According to r²SCAN, tetragonal PtTi5Zn2 (space group I4/mmm) has a magnetic moment of 0.00 μB/formula unit.
At the r²SCAN level, Ba3CoRuO6 (space group C2/c) (remark: another spin order may be lower) shows a magnetic moment of 5.00 μB/formula unit.